{"compound": "RhAuMnHf", "space_group": "F4̄3m, No. 216", "method": "DFT-r2SCAN", "unit cell volume [Å³]": 270.1, "number of atoms in the cell": 16, "volume per atom [Å³]": 16.88}
{"compound": "ε-InSe", "method": "PET-OMat-S+D3(BJ) (machine-learned potential)", "unit cell volume (8 atoms) [Å³]": 234.3}
{"compound": "TaMoS2Te2", "space_group": "P3m1", "method": "DFT (LDA)", "unit cell volume (Z = 1) [Å³]": 124.9, "volume per atom [Å³]": 20.82}
{"compound": "Al₄Co₅Ti₃", "space_group": "Pmm2, No. 25", "method": "EAM (force field)", "remark": "doubtful: it relaxed to a cell whose proportions differ from the given one's by over 8%", "unit cell volume (Z = 1) [Å³]": 174.0, "volume per atom [Å³]": 14.50}
{"compound": "SnPtO₄", "space_group": "P2/m, No. 10", "method": "DFT-r2SCAN", "unit cell volume [Å³]": 68.94, "number of atoms in the cell": 6}
{"compound": "Eu₂Cs₂AsSb", "space_group": "P4mm, No. 99", "method": "SevenNet-0 (machine-learned potential)", "remark": "doubtful: it relaxed to a cell whose proportions differ from the given one's by over 8%", "unit cell volume [Å³]": 257.9, "number of atoms in the cell": 6}
{"compound": "Zn₄Hg₃Te₇", "space_group": "R3m, No. 160", "method": "BEEF-vdW", "unit cell volume (hexagonal axes, 42 atoms) [Å³]": 1410}
{"compound": "ZrLu₂Sb₂", "space_group": "P4/nmm, No. 129", "method": "DFT-PBEsol", "unit cell volume [Å³]": 501.6, "number of formula units Z": 4, "volume per atom [Å³]": 25.08}
{"compound": "TiHf₂SiGe", "space_group": "Pmc2₁, No. 26", "method": "DFT-HSE06", "unit cell volume [Å³]": 175.0, "number of formula units Z": 2, "volume per atom [Å³]": 17.50}
{"compound": "AuNiCr₂", "space_group": "P4/mmm, No. 123", "method": "PET-OMat-S (machine-learned potential)", "unit cell volume (Z = 1) [Å³]": 51.25}
{"compound": "SnIn₄Ca₃", "space_group": "Cmcm, No. 63", "method": "r2SCAN+rVV10", "unit cell volume [Å³]": 888.6, "number of atoms in the cell": 32, "volume per atom [Å³]": 27.77}
{"compound": "Ba₄PBiS", "space_group": "I4mm, No. 107", "method": "DFT-HSE06", "unit cell volume (Z = 2) [Å³]": 582.1}